First-principles data

Within DFT (r2SCAN), Ti5MoAl2 in I4/mmm is found to have a bulk modulus of 130 GPa.

Within r2SCAN+rVV10, Bi₂TiO₅ in Cmc2₁, No. 36 is found to have a bulk modulus of 54 GPa.

MnCuZnGa in Pmmm, No. 47 was studied in DFT (r2SCAN), where its bulk modulus equals 110 GPa.

ordered Mg₂In₂.₅Ga₀.₅ in P4/mmm, No. 123 was studied in DFT (r2SCAN), where its bulk modulus equals 48 GPa.

Within DFT (r2SCAN), ordered Ga₀.₂Al₀.₈Sb in I-4, No. 82 is found to have a bulk modulus of 55 GPa.

Within DFT (PBEsol), NiSbAs in P2₁/c, No. 14 is found to have a bulk modulus of 114 GPa.

ZrGa2 in Imma was studied in DFT (r2SCAN), where its bulk modulus equals 119 GPa.

Within DFT (PBEsol), hafnia in P4₂/nmc, No. 137 (at 7.5 GPa) is found to have a bulk modulus of 246 GPa. In the lab, HfO2 (PbCl2 type, Pnma) at ambient pressure shows a bulk modulus of 340 GPa.